DFT results

Within DFT-r2SCAN, NbCu2Zn3 [P4/mmm] is found to have a minimum Cu–Zn interatomic distance of 2.52 Å and a minimum Nb–Zn interatomic distance of 2.81 Å.
Within DFT-HSE06, AgPt2Mo [P4/mmm] is found to have a lowest optical-branch frequency at the BZ center (negative for an imaginary mode) of 89.43 cm-1.
HgMg2Se2Te [Cmc21] was studied in WC, where its m_e* equals 0.13 m_0.
Within DFT-r2SCAN, Ni2CeSi2 [I4/mmm] is found to have an average volume of cerium atoms by Bader partitioning of 18.6 Å3, an average volume of nickel atoms by Bader partitioning of 13.7 Å3 and an average volume of silicon atoms by Bader partitioning of 15.4 Å3.
Pd5Co3 [P4/mmm] was studied in DFT-r2SCAN, where its volume-normalized absorption cross section of a small nanosphere in water (400–700 nm) equals 15 μm²/μm³ and its volume-normalized absorption cross section of a small nanosphere in water (700–1350 nm) equals 3.6 μm²/μm³.
Zn8AgCu4 [I4/mmm] was studied in DFT-r2SCAN, where its incompressibility equals 110 GPa.
AuY2Ge2 [C2/m] was studied in DFT-r2SCAN, where its ω_p equals 2.78 eV, its Fermi-surface rms average of v_F equals 3.69 ×10⁵ m/s, its ρλ equals 27.3 ×10⁻¹⁶ Ω m², its lowest plasma frequency ω_p equals 2.28 eV, its ω_p,max equals 3.32 eV and its figure of merit ρλ along the optimal transport axis equals 19.7 ×10⁻¹⁶ Ω m².
FeYAsO6 [P-1] was studied in r2SCAN+U+rVV10, where its atomic volume equals 12 Å^3/atom.